Calculated properties

formula & space group & case & method & result \\
\hline
Zn2Ge3As2Te & #115 & - & r2SCAN+rVV10 & shear modulus 38 GPa; Young's modulus 96 GPa \\
CaCu2Sn2 & #12 & -0.5% uniaxial deformation along [001] & BLYP & density of states within about 0.2 eV of the Fermi level 0.424 states/eV per atom \\
Rb2EuCuCl6 & #139 & - & r2SCAN+rVV10 & site moments (Eu) 6.45 μB; site moments (Cu) -0.37 μB \\
A15 Zr3Hg & - & - & r²SCAN & states at the Fermi level per eV per atom of its element (Zr 4d) 0.85; states at the Fermi level per eV per atom of its element (Hg 5d) 0.051 \\
La2MgRhO6 & P21/c & - & r²SCAN & gap slope with pressure -8.7 meV/GPa; calculated gap slope with log volume 1.35 eV; calculated least direct gap slope with log volume 0.92 eV; log moment slope with log volume 0.15; hydrostatic bulk modulus 155 GPa \\
ordered In0.2Al0.8P & #119 & - & EV93 & calculated band gap 2.02 eV \\
Ba2HfZrS6 & #225 & - & HSE06 with spin–orbit coupling & undoped Seebeck coefficient (600 K) -554 μV/K; undoped Seebeck coefficient (900 K) -376 μV/K \\
Ca5Ga2As6 & Pbam & (110) surface & r2SCAN+rVV10 & surface energy 0.86 J/m2 \\
BaAu2BiP & P21/m & - & r2SCAN+rVV10 & states at the Fermi level per eV per atom of its element (Ba 5d) 0.10; states at the Fermi level per eV per atom of its element (Au 5d) 0.061; states at the Fermi level per eV per atom of its element (Bi 6s) 0.030; states at the Fermi level per eV per atom of its element (Bi 6p) 0.37; states at the Fermi level per eV per atom of its element (P 3p) 0.15 \\
dolomite-type MgCdC2O6 & - & -1.5% uniaxial deformation along [11-20] & r²SCAN & mean transverse strain 0.543 % \\
Ag2HgSnSe4 & #121 & - & HSE & energy of formation -0.34 eV/atom \\
CoGeTeO6 & #163 & T = 300 K & r2SCAN+U & lattice thermal conductivity (a) 15 W/(m K); lattice thermal conductivity (b) 15 W/(m K); lattice thermal conductivity (c) 9.3 W/(m K) \\